amorphous O-Hf-Si-N (18.2 at.% Hf, 18.2 at.% Si and 18.2 at.% N, balance O), electrons trapped by the film itself by HSE06 (remark: this method missed its lab check in oxides; a learned potential made the glass) => standard deviation of the site distribution of vertical levels for the -1 to 0 transition, referenced to the valence band top 0.30 eV, standard deviation of the site distribution of vertical levels for the -2 to -1 transition, referenced to the valence band top 0.75 eV
amorphous O-Zn-Sn (20 at.% Zn and 20 at.% Sn, balance O), fluorine at an interstitial site (F_i) by HSE06 (remark: this method missed its lab check; a learned potential made the glass; only 3 of 6 sites gave a value) => standard deviation of the site distribution of vertical levels for the 0 to -1 transition, referenced to the valence band top 0.20 eV
amorphous O-Y (40 at.% Y, balance O), chlorine at an interstitial site (Cl_i) by HSE06 (remark: this method missed its lab check; a learned potential made the glass; only 3 of 6 sites gave a value) => standard deviation of the site distribution of vertical levels for the 0 to -1 transition, referenced to the valence band top 0.40 eV
amorphous SrTiO3, interstitial H by HSE06 (remark: this method missed its lab check; a learned potential made the glass) => standard deviation of the site distribution of vertical levels for the -1 to 0 transition, referenced to the valence band top 0.21 eV
amorphous O-Sn (33.3 at.% Sn, balance O), tin vacancy (VSn) by HSE06 (remark: this method missed its lab check; a learned potential made the glass; only 3 of 6 sites gave a value) => standard deviation of the site distribution of vertical levels for the -4 to -3 transition, referenced to the valence band top 0.22 eV
amorphous O-In (40 at.% In, balance O), holes trapped by the film itself by HSE06 (remark: this method missed its lab check; a learned potential made the glass; often inside a band) => standard deviation of the site distribution of vertical levels for the +1 to 0 transition, referenced to the valence band top 0.26 eV
amorphous O-Al (40 at.% Al, balance O), iron dopant on an aluminum site (FeAl) by HSE06 (remark: this method missed its lab check; a learned potential made the glass; only 3 of 6 sites gave a value) => standard deviation of the site distribution of vertical levels for the 0 to +1 transition, referenced to the valence band top 0.26 eV
amorphous O-In-Ga-Zn (14.3 at.% In, 14.3 at.% Ga and 14.3 at.% Zn, balance O), carbon dopant on an oxygen site (CO) by HSE06 (remark: this method missed its lab check; a learned potential made the glass) => standard deviation of the site distribution of vertical levels for the +1 to +2 transition, referenced to the valence band top 0.41 eV, standard deviation of the site distribution of vertical levels for the 0 to +1 transition, referenced to the valence band top 0.35 eV, standard deviation of the site distribution of vertical levels for the -1 to 0 transition, referenced to the valence band top 0.53 eV, standard deviation of the site distribution of vertical levels for the -2 to -1 transition, referenced to the valence band top 0.22 eV
amorphous Al-N (50 at.% N, balance Al), phosphorus dopant on an aluminum site (PAl) by HSE06 (remark: this method missed its lab check in oxides; a learned potential made the glass; only 3 of 6 sites gave a value) => standard deviation of the site distribution of vertical levels for the -1 to 0 transition, referenced to the valence band top 0.13 eV
amorphous O-Te (33.3 at.% Te, balance O), vanadium dopant on a tellurium site by HSE06 (remark: this method missed its lab check; a learned potential made the glass; only 2 of 6 sites gave a value) => standard deviation of the site distribution of vertical levels for the -2 to -1 transition, referenced to the valence band top 0.03 eV
amorphous O-Al-Si (25 at.% Al and 12.5 at.% Si, balance O), germanium dopant on an aluminum site (GeAl) by HSE06 (remark: this method missed its lab check; a learned potential made the glass; HSE06 spreads holes too much in silica; only 3 of 6 sites gave a value) => standard deviation of the site distribution of vertical levels for the +1 to 0 transition, referenced to the valence band top 0.16 eV